Calculated properties

Task: estimate the hybrid DFT (HSE06) result for ordered AlP<sub>0.8</sub>As<sub>0.2</sub> (space group I-4m2, No. 119) (ε = -3.6% along [100], all other strain components zero).
Answer: calculated minimum direct band gap 2.044 eV

Q: What does r2SCAN+U give for CaZnMn(AsO<sub>4</sub>)<sub>2</sub>(OH)·H<sub>2</sub>O (space group P1, No. 1)?
A: The magnetic moment is 0.00 μ_B/atom.

Task: estimate the DFT (r2SCAN) result for V<sub>8</sub>Ru (space group I4/mmm, No. 139).
Answer: average Bader charge of V 0.19 e and average Bader charge of Ru -1.55 e

Task: estimate the r2SCAN+rVV10 result for InTeSe<sub>3</sub> (space group P2<sub>1</sub>/m, No. 11).
Answer: absorption cross section per unit volume of a small sphere in water from 400 to 700 nm 13 μm²/μm³ and absorption cross section per unit volume of a small sphere in water from 700 to 1350 nm 2.4 μm²/μm³

Task: estimate the r2SCAN+rVV10 result for a (100)-oriented HgCd<sub>2</sub>Te<sub>2</sub>Se surface (space group Cmc2<sub>1</sub>, No. 36) (outermost layer Te, subsurface Cd, from the bulk band edges).
Answer: E<sub>vac</sub> − E<sub>CBM</sub> 4.77 eV

Task: estimate the r2SCAN with hybrid band edges result for a Hf<sub>2</sub>Nb<sub>2</sub>O<sub>9</sub>/4H-SiC stack (remark: a learned potential made the glass; this method failed a lab check: barrier for electrons).
Answer: conduction band offset (Hf<sub>2</sub>Nb<sub>2</sub>O<sub>9</sub> relative to 4H-SiC) 0.100 eV

Task: estimate the DFT (r2SCAN) result for Ca<sub>2</sub>MgNi<sub>16</sub> (space group R3m, No. 160).
Answer: magnetisation μ<sub>0M</sub> 0.42 T and degree of spin polarisation at the Fermi energy -70 %

Q: What does DFT (r2SCAN) give for the (110) surface of Cu4Si (space group I4/m) (ending in Cu over Si and, on the other side, ending in Cu over Cu)?
A: The mean specific surface energy is 1.72 J/m2 and the half the trace of the mean surface stress tensor (tensile positive) is 0.8 N/m.

Q: What does r2SCAN+rVV10 give for ordered Hg<sub>0.5</sub>Zn<sub>0.5</sub>Se (space group Pmn2<sub>1</sub>, No. 31) (remark: without LO-TO splitting)?
A: The ω<sub>max</sub>(Γ) is 217 cm-1.

Task: estimate the r2SCAN+rVV10 result for RbCmS<sub>2</sub> (space group P6<sub>3</sub>/mmc, No. 194).
Answer: formation energy per atom -2.06 eV atom⁻¹

Task: estimate the hybrid DFT (HSE06) result for holes trapped by the film itself in a-Hf–O (33.3 at.% Hf and 66.7 at.% O) (mean of the individual site values) (remark: this method missed its lab check; a learned potential made the glass; only 2 of 6 sites gave a value).
Answer: vertical CTL (+2 → +1) vs. VBM 5.44 eV and +2 → +1 charge transition level below the conduction band bottom, atoms fixed in the relaxed structure of charge state +2 0.29 eV

Task: estimate the DFT (r2SCAN) result for ordered W<sub>0.25</sub>Mo<sub>0.75</sub> (space group P2/m, No. 10) (remark: without LO-TO splitting).
Answer: ω<sub>max</sub>(Γ) 266 cm-1

Q: What does DFT (r2SCAN) give for GaTi<sub>3</sub>O<sub>8</sub> (space group Immm, No. 71)?
A: The calculated density is 4.54 g/cc, the decomposition energy (negative if stable) is 120 meV atom⁻¹, the cohesion energy is 6.11 eV atom⁻¹ and the DOS at E<sub>F</sub> is 0.19 per eV per atom.

Q: What does DFT (r2SCAN) give for La2Si3O9 (space group P63/m)?
A: The average phonon frequency of the La atoms is 130 cm-1, the average phonon frequency of the Si atoms is 591 cm-1 and the average phonon frequency of the O atoms is 482 cm-1.

Q: What does DFT (r2SCAN) give for LaCuAu<sub>2</sub> (space group C2/c, No. 15)?
A: The worst-axis ρ<sub>0λ</sub> is 22.4 ×10⁻¹⁶ Ω m².

Task: estimate the hybrid DFT (HSE06) result for HfTi3O8 (space group Immm) (-0.8% uniaxial strain along [100]).
Answer: atomic volume 10.8 Å3/atom

Task: estimate the r2SCAN with HSE06 band edges result for antisite aluminum on the calcium sublattice (Al<sub>Ca</sub>) in CaAl<sub>2</sub>O(BO<sub>3</sub>)<sub>2</sub> (space group R-3c, No. 167) (Δμ at the growth limit of lowest defect ΔH<sub>f</sub>).
Answer: formation energy in the +1 charge state with the Fermi level at the valence band maximum -0.97 eV, formation energy in the 0 charge state with the Fermi level at the valence band maximum 4.18 eV and formation energy in the -1 charge state with the Fermi level at the valence band maximum 9.95 eV

Q: What does DFT (r2SCAN) give for LaPd<sub>6</sub>Te<sub>2</sub> (space group I4mm, No. 107)?
A: The average Bader charge of La is 1.47 e, the average Bader charge of Pd is -0.30 e and the average Bader charge of Te is 0.18 e.

Q: What does rVV10 give for Ge<sub>2</sub>H<sub>7</sub>NS (space group Cc, No. 9)?
A: The calculated energy gap is 2.50 eV.

Q: What does DFT (r2SCAN) give for Pd<sub>12</sub>PtZn<sub>3</sub> (space group P4/mmm, No. 123)?
A: The Fermi-level DOS projected onto Pd 4d orbitals (per eV per Pd atom) is 1.31, the Fermi-level DOS projected onto Pt 5d orbitals (per eV per Pt atom) is 1.74 and the Fermi-level DOS projected onto Zn 3d orbitals (per eV per Zn atom) is 0.015.

Q: What does r2SCAN+U give for CaV<sub>4</sub>O<sub>4</sub>(PO<sub>4</sub>)<sub>4</sub> (space group P-1, No. 2)?
A: The single-crystal elastic constant C45 is 1.2 GPa, the single-crystal elastic constant C46 is 6.0 GPa and the single-crystal elastic constant C56 is 9.7 GPa.

Task: estimate the r2SCAN, against HSE06's band edges result for chromium substituting for titanium (Cr<sub>Ti</sub>) in ordered Zr<sub>0.75</sub>Ti<sub>0.25</sub>O<sub>2</sub> (space group I-42m, No. 121).
Answer: depth of the donor charge transition level from the CBM 3.10 eV, acceptor energy level E<sub>A</sub> measured from the top of the valence band 2.96 eV and deepest defect transition level, from the nearer of the VBM and CBM 2.17 eV

Q: What does r2SCAN+U+rVV10 give for VN<sub>2</sub>F<sub>4</sub> (space group P2/m, No. 10)?
A: The bulk modulus B is 16 GPa.

Task: estimate the DFT (r2SCAN) result for Fe<sub>4</sub>P<sub>3</sub> (space group C2/m, No. 12).
Answer: ħω_p 1.83 eV, v<sub>F</sub>,rms 2.10 ×10⁵ m/s, product of resistivity and mean free path 34.3 ×10⁻¹⁶ Ω m², ħω_p,min 1.01 eV, max. plasma freq. 2.16 eV and best-axis ρλ 22.3 ×10⁻¹⁶ Ω m²